| formula | symmetry | system | theory | remark | result |
|---|---|---|---|---|---|
| Mg4PtAu3Ga2 | C2, no. 5 | - | r2SCAN+rVV10 | - | mean density of states in a window of roughly ±0.4 eV centred on EF 0.310 states/eV per atom |
| ScIr6Si4 | P-6m2 | Bi substituting for Si (6-fold site), 1 in 12 | DFT (PBEsol) | - | mean density of states in a window of roughly ±0.4 eV centred on EF 0.369 states/eV per atom |
| W3Pt6CoCu2 | Cmmm, no. 65 | - | DFT (PBEsol) | - | mean density of states in a window of roughly ±0.4 eV centred on EF 0.757 states/eV per atom; spin polarization P close to the Fermi level -36.73 %; Hill shear modulus 121.3 GPa; Hill Young's modulus EH 315.2 GPa; max. Γ phonon freq. (computed cell) 231.6 cm^-1; highest spin moment of any atom 1.860 μ_B |
| La6As2SbBi3 | C2/m, no. 12 | 1.5 GPa | r2SCAN meta-GGA | - | mean density of states in a window of roughly ±0.4 eV centred on EF 0.145 states/eV per atom |
| LaIrAs | I41md, no. 109 | - | SCAN | - | mean density of states in a window of roughly ±0.4 eV centred on EF 0.589 states/eV per atom |
| PtNi2Al3 | P4/mmm, no. 123 | substitutional lead impurity at the aluminum site (14-fold site), 1 in every 12 substituted | DFT (PBEsol) | - | mean density of states in a window of roughly ±0.4 eV centred on EF 0.400 states/eV per atom |
| Hf2Ti4CN5 | P3m1, no. 156 | - | HISS+SOC | - | mean density of states in a window of roughly ±0.4 eV centred on EF 0.281 states/eV per atom |
| SrPtAl | P213, no. 198 | using the SrPtGa cell parameters | r2SCAN meta-GGA | - | mean density of states in a window of roughly ±0.4 eV centred on EF 0.479 states/eV per atom |
| MnRh2Pd6 | C2/m, no. 12 | - | DFT-LDA | not the ground state | mean density of states in a window of roughly ±0.4 eV centred on EF 1.438 states/eV per atom; spin polarization P close to the Fermi level 17.93 %; highest spin moment of any atom 3.531 μ_B |
| Mg2HfIn | P4/mmm | W substituting for Hf, 1 in 8 | HSE12s | - | mean density of states in a window of roughly ±0.4 eV centred on EF 0.346 states/eV per atom |
| Cd3Pt2Au | P4/mmm, no. 123 | - | rev-vdW-DF2 | - | mean density of states in a window of roughly ±0.4 eV centred on EF 0.282 states/eV per atom |
| Mg3Y3PtSi2 | P-62m | neutral Pt-on-Mg antisite, 27-atom cell | rev-vdW-DF2 | - | mean density of states in a window of roughly ±0.4 eV centred on EF 0.438 states/eV per atom |
| Sn5Ge3Si4 | Pm | Ga substituting for Si (next to 2 Ge and 2 Si), 1 in 8 | DFT (PBEsol) | - | mean density of states in a window of roughly ±0.4 eV centred on EF 0.145 states/eV per atom |
| NiCu10Al3 | P3m1, no. 156 | 4 GPa | r2SCAN meta-GGA | doubtful | mean density of states in a window of roughly ±0.4 eV centred on EF 0.376 states/eV per atom |
| MoPt2Pd2 | C2/m, no. 12 | - | GAM | - | mean density of states in a window of roughly ±0.4 eV centred on EF 0.840 states/eV per atom |
| La3Pd4Cu4 | Immm | - | r2SCAN+D3(BJ)-ATM+SOC | - | mean density of states in a window of roughly ±0.4 eV centred on EF 0.428 states/eV per atom |
| Mg2TiNb2In | Amm2, no. 38 | superlattice with a 1 + 1 repeat | v2-sregTM | - | mean density of states in a window of roughly ±0.4 eV centred on EF 0.948 states/eV per atom |
| TaHf2AlB8 | P6/mmm, no. 191 | using the TaNb2AlB8 cell parameters | AM05 | - | mean density of states in a window of roughly ±0.4 eV centred on EF 0.164 states/eV per atom |
| ordered WSi1.75Ge0.25 | Imm2, no. 44 | - | r2SCAN+SOC | - | mean density of states in a window of roughly ±0.4 eV centred on EF 0.114 states/eV per atom; energy of mixing ΔE_mix (reference states: WSi2 and WGe2, both in space group I4/mmm) 11.16 meV atom⁻¹ |
| Sc3S4 | P-1, no. 2 | substitutional phosphorus impurity at the sulfur site (4-fold site), 1 in every 16 substituted | BEEF-vdW | - | mean density of states in a window of roughly ±0.4 eV centred on EF 0.293 states/eV per atom |
| Fe7Pt2Co5 | P4/mmm, no. 123 | - | TASK | - | mean density of states in a window of roughly ±0.4 eV centred on EF 0.436 states/eV per atom; spin polarization P close to the Fermi level -46.09 %; highest spin moment of any atom 3.228 μ_B |
| Nb2SSe3 | P-6m2 | Sb substituting for Nb (site 1 of 3), 1 in 12 | DFT-LDA | - | mean density of states in a window of roughly ±0.4 eV centred on EF 0.686 states/eV per atom |
| In5As3Sb2 | C2/m | neutral As-on-In antisite (site 1 of 3), 30-atom cell | HSE06 hybrid DFT | - | mean density of states in a window of roughly ±0.4 eV centred on EF 0.424 states/eV per atom |
| HfPdRuCu | P4/mmm, no. 123 | superlattice with a 1 + 1 repeat | TM | - | mean density of states in a window of roughly ±0.4 eV centred on EF 0.582 states/eV per atom |
| MgCo | Fd-3m, no. 227 | neutral cobalt on the magnesium site, periodic cell with 24 atoms | r2SCAN meta-GGA | doubtful: the cells may differ in a second way, such as a distortion that only some of them made, so their differences needn't come from the stated change | mean density of states in a window of roughly ±0.4 eV centred on EF 0.637 states/eV per atom; spin polarization P close to the Fermi level -46.94 % |
| InGa2N2As | P3m1 | neutral As vacancy, 24-atom cell | SCAN | - | mean density of states in a window of roughly ±0.4 eV centred on EF 0.192 states/eV per atom |
| Mo2WRu3Ni6 | C2/m | -3.6% biaxial strain in the (001) plane, other dimensions held | r2SCAN meta-GGA | - | mean density of states in a window of roughly ±0.4 eV centred on EF 0.763 states/eV per atom; strain-induced change in total energy 75.64 meV atom⁻¹; average of the two in-plane principal stresses (tension taken as positive) -29.80 GPa |
| FeAl2B2 | P4/mbm | - | OFR2 | - | mean density of states in a window of roughly ±0.4 eV centred on EF 0.344 states/eV per atom; spin polarization P close to the Fermi level 7.34 %; highest spin moment of any atom 0.301 μ_B |
| Zr3S2Te4 | P3m1 | Bi substituting for Zr (site 2 of 3), 1 in 12 | DFT-LDA | - | mean density of states in a window of roughly ±0.4 eV centred on EF 0.305 states/eV per atom |
| HfMoN | P3m1 | - | optB88-vdW | - | mean density of states in a window of roughly ±0.4 eV centred on EF 0.363 states/eV per atom |
| C15 TaCr2 | - | substitutional gold impurity at the chromium site, 1 in every 16 substituted | HSE06 hybrid DFT | - | mean density of states in a window of roughly ±0.4 eV centred on EF 0.584 states/eV per atom |
| FeSi-type TcSi | - | substitutional lead impurity at the silicon site, 1 in every 16 substituted | optB86b-vdW | - | mean density of states in a window of roughly ±0.4 eV centred on EF 0.710 states/eV per atom |